DFT results

MgSiCo2 in Fm-3m
functional: LDA
conventional cell volume: 174.4 Å³
number of atoms in the cell: 16

barium bismuth copper telluride BaBiCuTe₃ in Pnma
functional: HSE06
conventional cell volume: 783.6 Å³
number of atoms in the cell: 24
volume per atom: 32.65 Å³

Sc₄CSeS₂ in I4/mmm
functional: PBEsol
conventional cell volume (16 atoms): 266.6 Å³

barium aluminum telluride Ba₂Al₂Te₅ in Aea2
functional: r2SCAN
conventional cell volume (36 atoms): 1373 Å³

Zr₂CAs in P6₃/mmc
functional: LAK
conventional cell volume: 135.5 Å³
number of formula units Z: 2

barium titanium oxide Ba₂Ti₃O₈ in C2/m
functional: r2SCAN
conventional cell volume: 375.4 Å³
number of formula units Z: 2
volume per atom: 14.44 Å³

Sc₄SbTe₃ in P6₃/mmc
functional: r2SCAN
conventional cell volume (16 atoms): 410.7 Å³
volume per atom: 25.67 Å³

ordered Ta₀.₇₅Nb₀.₂₅C in Pm3̄m
functional: r2SCAN
conventional cell volume (8 atoms): 89.17 Å³

wolframite TaInO₄ in P2/c
functional: r2SCAN+rVV10
conventional cell volume (Z = 2): 143.9 Å³

Pb₃Ti₈SiN₄ in R3̄m
functional: HSE06
conventional cell volume (hexagonal axes, Z = 3): 694.0 Å³
volume per atom: 14.46 Å³

Ti-Mo-Al compound Ti₄MoAl₃ in Cm
functional: PET-OMAD-S (machine-learned potential)
conventional cell volume: 252.4 Å³
number of atoms in the cell: 16

In₂CdGeN₄ in I4̄2m
functional: r2SCAN
conventional cell volume (Z = 2): 229.0 Å³

cubic perovskite FeLaO₃
functional: PBEsol
remark: doubtful
conventional cell volume (Z = 1): 55.15 Å³
volume per atom: 11.03 Å³

cobalt niobium silicide Co₂NbSi₂ in Fmmm
functional: HSE06
conventional cell volume: 247.6 Å³
number of atoms in the cell: 20
volume per atom: 12.38 Å³

InAsF6 in R-3
functional: PBEsol
conventional cell volume (hexagonal axes): 373.4 Å³
number of formula units Z: 3

hafnium niobium germanide Hf₂NbGe₂ in P4/mbm
functional: PBEsol
conventional cell volume (Z = 2): 176.3 Å³